{"formula": "PtAg", "sg": "I4_1/amd, #141", "xc": "DFT (PBEsol)", "resistivity times mean free path, ρλ (in the basal plane) [10⁻¹⁶ Ω m²]": 14.99, "resistivity times mean free path, ρλ (along c) [10⁻¹⁶ Ω m²]": 11.71}
{"formula": "NaIn", "sg": "Fd-3m", "case": "+1.2% biaxial strain in the (001) plane", "xc": "DFT (PBEsol)", "resistivity times mean free path, ρλ (in the basal plane) [10⁻¹⁶ Ω m²]": 28.55, "resistivity times mean free path, ρλ (along c) [10⁻¹⁶ Ω m²]": 31.26, "energy relative to the unstrained cell [meV/atom]": 0.538, "mean in-plane stress, positive in tension [GPa]": 0.287}
{"formula": "tetra-auricupride (AuCu)", "xc": "DFT (LDA)", "resistivity times mean free path, ρλ (in the basal plane) [10⁻¹⁶ Ω m²]": 7.979, "resistivity times mean free path, ρλ (along c) [10⁻¹⁶ Ω m²]": 8.817}
{"formula": "InBP2", "sg": "R-3m, #166", "xc": "DFT (PBEsol)", "resistivity times mean free path, ρλ (in the basal plane) [10⁻¹⁶ Ω m²]": 8.120}
{"formula": "MoTaCN", "sg": "P3m1", "xc": "DFT (PBEsol)", "resistivity times mean free path, ρλ (in the basal plane) [10⁻¹⁶ Ω m²]": 13.70, "resistivity times mean free path, ρλ (along c) [10⁻¹⁶ Ω m²]": 14.22}
{"formula": "AgIn", "sg": "P-6m2, #187", "xc": "DFT (PBEsol)", "resistivity times mean free path, ρλ (in the basal plane) [10⁻¹⁶ Ω m²]": 11.22, "resistivity times mean free path, ρλ (along c) [10⁻¹⁶ Ω m²]": 11.58}
{"formula": "rock-salt TiN", "sg": "Fm-3m, #225", "case": "-2% strain applied along the [111] axis", "xc": "RPBE", "resistivity times mean free path, ρλ (in the basal plane) [10⁻¹⁶ Ω m²]": 6.231, "resistivity times mean free path, ρλ (along c) [10⁻¹⁶ Ω m²]": 5.947, "energy relative to the unstrained cell [meV/atom]": 4.955, "uniaxial stress, positive in tension [GPa]": -8.099}
{"formula": "L1₁-ordered PtCu", "xc": "DFT (PBEsol)", "resistivity times mean free path, ρλ (in the basal plane) [10⁻¹⁶ Ω m²]": 6.553, "resistivity times mean free path, ρλ (along c) [10⁻¹⁶ Ω m²]": 14.48}
{"formula": "Lu", "sg": "P6_3/mmc, #194", "case": "-1% strain applied along the [0001] axis", "xc": "DFT (PBEsol)", "resistivity times mean free path, ρλ (in the basal plane) [10⁻¹⁶ Ω m²]": 13.53, "resistivity times mean free path, ρλ (along c) [10⁻¹⁶ Ω m²]": 5.745, "energy relative to the unstrained cell [meV/atom]": 0.801, "uniaxial stress, positive in tension [GPa]": -0.982}
{"formula": "HfTaCN", "sg": "P4/mmm, #123", "xc": "DFT (PBEsol)", "resistivity times mean free path, ρλ (in the basal plane) [10⁻¹⁶ Ω m²]": 7.739, "resistivity times mean free path, ρλ (along c) [10⁻¹⁶ Ω m²]": 6.889}
{"formula": "hcp Li", "sg": "P6_3/mmc, #194", "case": "-3% strain applied along the [0001] axis", "xc": "revPBE+D3(BJ)", "resistivity times mean free path, ρλ (in the basal plane) [10⁻¹⁶ Ω m²]": 9.125, "resistivity times mean free path, ρλ (along c) [10⁻¹⁶ Ω m²]": 8.301}
{"formula": "rock-salt NbC", "sg": "Fm-3m", "case": "+1.5% uniaxial strain along [001]", "xc": "DFT (LDA)", "resistivity times mean free path, ρλ (in the basal plane) [10⁻¹⁶ Ω m²]": 7.031, "resistivity times mean free path, ρλ (along c) [10⁻¹⁶ Ω m²]": 7.132, "energy relative to the unstrained cell [meV/atom]": 4.939, "uniaxial stress, positive in tension [GPa]": 9.796}
{"formula": "TiAl2", "sg": "I4/mmm, #139", "xc": "DFT (PBEsol)", "resistivity times mean free path, ρλ (in the basal plane) [10⁻¹⁶ Ω m²]": 12.27, "resistivity times mean free path, ρλ (along c) [10⁻¹⁶ Ω m²]": 13.79}
{"formula": "rock-salt TaC", "sg": "Fm-3m", "case": "+1.6% biaxial strain in the (001) plane", "xc": "DFT (r2SCAN)", "resistivity times mean free path, ρλ (in the basal plane) [10⁻¹⁶ Ω m²]": 7.162, "resistivity times mean free path, ρλ (along c) [10⁻¹⁶ Ω m²]": 7.013, "energy relative to the unstrained cell [meV/atom]": 13.40, "mean in-plane stress, positive in tension [GPa]": 11.85}
{"formula": "TaTiAl2", "sg": "P4/mmm, #123", "case": "m/n superlattice, m = 1, n = 1", "xc": "DFT (r2SCAN)", "resistivity times mean free path, ρλ (in the basal plane) [10⁻¹⁶ Ω m²]": 9.873, "resistivity times mean free path, ρλ (along c) [10⁻¹⁶ Ω m²]": 11.65, "Poisson's ratio (Hill average)": 0.267, "longitudinal speed of sound in a polycrystal [km/s]": 5.872, "transverse speed of sound in a polycrystal [km/s]": 3.312, "elastic Debye temperature [K]": 432.4}
{"formula": "CaF2-type CoSi2", "case": "+0.75% strain applied along the [001] axis", "xc": "DFT (PBEsol)", "resistivity times mean free path, ρλ (in the basal plane) [10⁻¹⁶ Ω m²]": 9.354, "resistivity times mean free path, ρλ (along c) [10⁻¹⁶ Ω m²]": 9.180, "energy relative to the unstrained cell [meV/atom]": 0.302, "uniaxial stress, positive in tension [GPa]": 1.034}
{"formula": "ZrWN", "sg": "P3m1, #156", "case": "cell parameters taken from TiWN", "xc": "DFT (PBEsol)", "resistivity times mean free path, ρλ (in the basal plane) [10⁻¹⁶ Ω m²]": 11.60, "resistivity times mean free path, ρλ (along c) [10⁻¹⁶ Ω m²]": 9.373}
{"formula": "HfTiC", "sg": "R3m, #160", "xc": "vdW-DF-cx", "resistivity times mean free path, ρλ (in the basal plane) [10⁻¹⁶ Ω m²]": 11.71, "resistivity times mean free path, ρλ (along c) [10⁻¹⁶ Ω m²]": 18.59}
{"formula": "WMoC", "sg": "P3m1", "case": "on the lattice of HfMoC", "xc": "DFT (PBEsol)", "resistivity times mean free path, ρλ (in the basal plane) [10⁻¹⁶ Ω m²]": 9.289, "resistivity times mean free path, ρλ (along c) [10⁻¹⁶ Ω m²]": 6.414}
{"formula": "PtAl", "sg": "I4_1/amd, #141", "xc": "DFT (r2SCAN)", "resistivity times mean free path, ρλ (in the basal plane) [10⁻¹⁶ Ω m²]": 12.31, "resistivity times mean free path, ρλ (along c) [10⁻¹⁶ Ω m²]": 21.37}
{"formula": "IrAg", "sg": "P-6m2, #187", "xc": "DFT (PBEsol)", "resistivity times mean free path, ρλ (in the basal plane) [10⁻¹⁶ Ω m²]": 6.147, "resistivity times mean free path, ρλ (along c) [10⁻¹⁶ Ω m²]": 13.31}
{"formula": "NbRhCoAl", "sg": "P4mm, #99", "xc": "DFT (PBEsol)", "resistivity times mean free path, ρλ (in the basal plane) [10⁻¹⁶ Ω m²]": 8.550, "resistivity times mean free path, ρλ (along c) [10⁻¹⁶ Ω m²]": 9.135, "Poisson's ratio (Hill average)": 0.296, "longitudinal speed of sound in a polycrystal [km/s]": 6.392, "transverse speed of sound in a polycrystal [km/s]": 3.442, "elastic Debye temperature [K]": 482.1}
{"formula": "Cu2RhAg", "sg": "P3m1", "case": "on the lattice of Ru2RhAg", "xc": "DFT (r2SCAN)", "resistivity times mean free path, ρλ (in the basal plane) [10⁻¹⁶ Ω m²]": 6.752, "resistivity times mean free path, ρλ (along c) [10⁻¹⁶ Ω m²]": 14.67}
{"formula": "TiRhCoAl", "sg": "P4mm, #99", "xc": "DFT (PBEsol)", "resistivity times mean free path, ρλ (in the basal plane) [10⁻¹⁶ Ω m²]": 11.21, "resistivity times mean free path, ρλ (along c) [10⁻¹⁶ Ω m²]": 36.88, "Poisson's ratio (Hill average)": 0.338, "longitudinal speed of sound in a polycrystal [km/s]": 6.292, "transverse speed of sound in a polycrystal [km/s]": 3.114, "elastic Debye temperature [K]": 443.0}
{"formula": "hexagonal MoP", "case": "-0.8% strain applied along the [0001] axis", "xc": "AM05", "resistivity times mean free path, ρλ (in the basal plane) [10⁻¹⁶ Ω m²]": 12.19, "resistivity times mean free path, ρλ (along c) [10⁻¹⁶ Ω m²]": 8.849, "energy relative to the unstrained cell [meV/atom]": 1.208, "uniaxial stress, positive in tension [GPa]": -3.435}